Computed values

rhombohedral Bi<sub>2</sub>Ge<sub>3</sub>Te<sub>6</sub> (R3m), p-type carriers by r2SCAN with spin–orbit coupling (remark: The undoped crystal's own electrons and holes change the coefficient by 10 μV/K or more up to 10²⁰ per cm³ at 300 K, up to 10²⁰ at 600 K and up to 10²⁰ at 900 K, and the second set's often at heavier doping and lower temperature too. Those values, of which some even have their sign reversed, hang on the overlap, and on giving electrons and holes the same relaxation time. r2SCAN can close a real gap. HSE06 gives these bands no gap) => thermoelectric power (TEP) at 600 K with doping of 1e+18 per cubic centimetre -18 μV K⁻¹, thermoelectric power (TEP) at 600 K with doping of 1e+20 per cubic centimetre 14 μV K⁻¹, thermoelectric power (TEP) at 600 K with doping of 1e+21 per cubic centimetre 26 μV K⁻¹
hexagonal In<sub>2</sub>AuAgO<sub>4</sub> (P-6m2), n-type carriers by HSE06 with spin–orbit coupling => thermoelectric power (TEP) at 600 K with doping of 1e+18 per cubic centimetre -379 μV K⁻¹, thermoelectric power (TEP) at 600 K with doping of 1e+19 per cubic centimetre -265 μV K⁻¹, thermoelectric power (TEP) at 600 K with doping of 1e+20 per cubic centimetre -101 μV K⁻¹
Ag2BiScSe4 (P2/m), electrons by r2SCAN with spin–orbit coupling (remark: The undoped crystal's own electrons and holes change the coefficient by 10 μV/K or more up to 10¹⁸ per cm³ at 600 K and up to 10¹⁹ at 900 K, and the second set's often at heavier doping and lower temperature too. Those values hang on the gap, and on giving electrons and holes the same relaxation time. r2SCAN usually makes a gap too narrow. HSE06 gives these bands a gap of 0.70 eV) => thermoelectric power (TEP) at 600 K with doping of 1e+18 per cubic centimetre -520 μV K⁻¹, thermoelectric power (TEP) at 600 K with doping of 1e+19 per cubic centimetre -396 μV K⁻¹, thermoelectric power (TEP) at 600 K with doping of 1e+20 per cubic centimetre -224 μV K⁻¹, thermoelectric power (TEP) at 600 K with doping of 1e+21 per cubic centimetre -79 μV K⁻¹
MgAl10O16 (R3m), electrons by r2SCAN with spin–orbit coupling => thermoelectric power (TEP) at 600 K with doping of 1e+18 per cubic centimetre -468 μV K⁻¹, thermoelectric power (TEP) at 600 K with doping of 1e+19 per cubic centimetre -273 μV K⁻¹, thermoelectric power (TEP) at 600 K with doping of 1e+20 per cubic centimetre -106 μV K⁻¹
Mg3(AsO4)2 (P21/c), electrons by r2SCAN with spin–orbit coupling => thermoelectric power (TEP) at 600 K with doping of 1e+18 per cubic centimetre -484 μV K⁻¹, thermoelectric power (TEP) at 600 K with doping of 1e+19 per cubic centimetre -289 μV K⁻¹, thermoelectric power (TEP) at 600 K with doping of 1e+20 per cubic centimetre -117 μV K⁻¹
anti-Ruddlesden-Popper Ba<sub>4</sub>Sb<sub>2</sub>O, n-type carriers by HSE06 with spin–orbit coupling => thermoelectric power (TEP) at 600 K with doping of 1e+18 per cubic centimetre -424 μV K⁻¹, thermoelectric power (TEP) at 600 K with doping of 1e+19 per cubic centimetre -233 μV K⁻¹, thermoelectric power (TEP) at 600 K with doping of 1e+20 per cubic centimetre -85 μV K⁻¹
orthorhombic In<sub>4</sub>IrBa (Pmma), p-type carriers by HSE06 with spin–orbit coupling => thermoelectric power (TEP) at 600 K with doping of 1e+18 per cubic centimetre 10 μV K⁻¹, thermoelectric power (TEP) at 600 K with doping of 1e+19 per cubic centimetre 10 μV K⁻¹, thermoelectric power (TEP) at 600 K with doping of 1e+20 per cubic centimetre 10 μV K⁻¹, thermoelectric power (TEP) at 600 K with doping of 1e+21 per cubic centimetre 10 μV K⁻¹
Mg2TeSe (Cm), holes by HSE06 with spin–orbit coupling => thermoelectric power (TEP) at 600 K with doping of 1e+18 per cubic centimetre 660 μV K⁻¹, thermoelectric power (TEP) at 600 K with doping of 1e+19 per cubic centimetre 462 μV K⁻¹, thermoelectric power (TEP) at 600 K with doping of 1e+20 per cubic centimetre 265 μV K⁻¹, thermoelectric power (TEP) at 600 K with doping of 1e+21 per cubic centimetre 74 μV K⁻¹